r2SCAN meta-GGA gives Sr2CuF6 in Cmce a rms displacement at 298 K (Sr, a) of 0.090 Å, a rms displacement at 298 K (Sr, b) of 0.085 Å, a rms displacement at 298 K (Sr, c) of 0.085 Å, a rms displacement at 298 K (Cu, a) of 0.081 Å, a rms displacement at 298 K (Cu, b) of 0.102 Å and a rms displacement at 298 K (Cu, c) of 0.102 Å. r2SCAN meta-GGA predicts that KNaZnO₂ in C2/c has a rms displacement at 298 K (K, a) of 0.179 Å, a rms displacement at 298 K (K, b) of 0.171 Å, a rms displacement at 298 K (K, c) of 0.149 Å, a rms displacement at 298 K (Na, a) of 0.105 Å, a rms displacement at 298 K (Na, b) of 0.113 Å and a rms displacement at 298 K (Na, c) of 0.131 Å.